Sb2OSeS [C2/m] by HSE06 + spin-orbit coupling → Seebeck coefficient S of the undoped material at 900 K -538 μV/K
SrAl12O19 [P63/mmc] by r2SCAN shifted to the HSE06 gap → refractive index perpendicular to the c axis at 589 nm 1.73, refractive index for 589 nm light polarised parallel to the c-axis 1.72 [experiment: refractive index 1.702 (at 589 nm, in the basal plane), refractive index 1.694 (at 589 nm, along c)]
orthorhombic MgSe [Pnma, no. 62] by HSE06 → computed band gap E_g 3.28 eV [experiment: MgSe (zinc blende, F-43m): band gap 4.05 eV (300 K)]
rhombohedral Zn3CdSe3Te [R3m, no. 160] by PET-OMAD-S (machine-learned potential) → softest optical mode frequency at q = 0 (negative if unstable) 29.86 cm^-1